Computed values

Eu2MnH6 (Fm-3m) by r²SCAN shifted to the HSE06 gap -> long-wavelength index of refraction 2.78, electronic part of the relative permittivity (εel) 7.74, n at 589 nm 4.25, direct-transition absorption onset at α = 1 × 10⁴ cm⁻¹ 1.97 eV, calculated absorption onset energy minus bandgap 0.01 eV, direct-transition absorption onset at α = 10 × 10⁴ cm⁻¹ 1.97 eV
monoclinic ordered Rb0.25K0.5Na0.25I (P2/m) by r²SCAN+rVV10 shifted to the HSE06 gap -> long-wavelength index of refraction 1.74, electronic part of the relative permittivity (εel) 3.04, n at 589 nm 1.79, birefringence in the long-wavelength limit 0.002, Δn at 589 nm 0.002, Abbe coefficient 26
triclinic C18H14FNO2 (P-1) by r²SCAN+rVV10 shifted to the HSE06 gap -> long-wavelength index of refraction 1.83, electronic part of the relative permittivity (εel) 3.34, n at 589 nm 1.91, birefringence in the long-wavelength limit 0.479, Δn at 589 nm 0.605, Abbe coefficient 12
cubic cesium bismuthide (Cs3Bi) (Fm-3m) by r²SCAN shifted to the HSE06 gap with spin–orbit coupling -> long-wavelength index of refraction 2.91, electronic part of the relative permittivity (εel) 8.49, n at 589 nm 3.50, direct-transition absorption onset at α = 1 × 10⁴ cm⁻¹ 1.05 eV, calculated absorption onset energy minus bandgap 0.46 eV, direct-transition absorption onset at α = 10 × 10⁴ cm⁻¹ 1.49 eV